Calculations on electrons in the conduction band of TaHfLaO6 in P-31c, #163 with r2SCAN + SOC yield a S at carrier concentration 1e+18 cm⁻³ and T = 900 K of -843 μV/K, a S at carrier concentration 1e+19 cm⁻³ and T = 900 K of -645 μV/K, a S at carrier concentration 1e+20 cm⁻³ and T = 900 K of -446 μV/K and a S at carrier concentration 1e+21 cm⁻³ and T = 900 K of -248 μV/K.
Calculations on a film of titanium aluminide (001) (P4/mmm) on yttrium oxide (110) (Ia-3) with r2SCAN+rVV10 with HSE06 band edges (remark: this method failed a lab check: a barrier's change between two metals on one substrate) yield an n-type Schottky barrier of 0.94 eV and a p-type Schottky barrier of 4.74 eV.
With HSE06 hybrid DFT, we obtain for the (001) face of Al3InN4 in Cm, #8 (outermost layer Al, subsurface N and N, from the bulk band edges) a surface EA of 2.44 eV.
With r2SCAN meta-GGA, we obtain for RuMn2V3 in P4/mmm, #123 an optical absorption per unit volume of a small spherical particle in water between 400 and 700 nm of 10 μm²/μm³ and an optical absorption per unit volume of a small spherical particle in water between 700 and 1350 nm of 4.5 μm²/μm³.
Calculations on Sn3Re on amorphous ZrO2 with r2SCAN meta-GGA (remark: a learned potential made the glass; this method failed a lab check: effective work function on HfO₂) yield a Φm,eff of 4.29 eV.
With r2SCAN+U, we obtain for NiHgNa2F6 in P21/c, #14 a ⟨V_Bader⟩(Na) of 8.3 Å3, a ⟨V_Bader⟩(Hg) of 18.3 Å3, a ⟨V_Bader⟩(Ni) of 8.7 Å3 and a ⟨V_Bader⟩(F) of 14.3 Å3.
Calculations on Hf3Ta3In2 in I4mm with SOGGA yield a computed Eg of 0.00 eV.
With r2SCAN meta-GGA, we obtain for Cu5Ge in Cmmm, #65 a F_vib including zero-point energy at 50 K of 28 meV per atom, a F_vib including zero-point energy at 100 K of 25 meV per atom, a F_vib including zero-point energy at 200 K of 5 meV per atom, a F_vib including zero-point energy at 298 K of -25 meV per atom, a F_vib including zero-point energy at 600 K of -162 meV per atom and a F_vib including zero-point energy at 1000 K of -403 meV per atom.